tetragonal KSb₄F₁₃ (space group I-4, #82) | DFT (r2SCAN) (remark: signs depend on the cell's orientation) | electronic term of the EO tensor element r63 -0.08 pm/V | electronic term of the EO tensor element r13 -0.13 pm/V | electronic term of the EO tensor element r51 -0.13 pm/V | electronic term of the EO tensor element r41 -0.08 pm/V
rhombohedral Ba₄Pd₃ (space group R-3m, #166) | DFT (r2SCAN) | bulk modulus B_0 29 GPa